{"formula": "ZrGe2O6", "sg": "C2/c", "xc": "DFT (r2SCAN)", "unit cell volume (Z = 4) [Å³]": 511.6}
{"formula": "CCoCrFeY", "sg": "No. 47", "xc": "DFT (PBEsol)", "unit cell volume [Å³]": 60.05, "number of atoms in the cell": 5}